According to r2SCAN+rVV10, Au2SiTe3 (Imm2, no. 44) has an energy above the convex hull of 119 meV per atom, a cohesion energy of 3.29 eV/atom, a total density of states (TDOS) at EF of 0.18 per eV per atom, a bare electronic specific heat coefficient γ of 2.46 mJ/(mol K²), a ρ_calc of 7.65 g cm⁻³ and a formation energy with SOC of 0.048 eV/atom.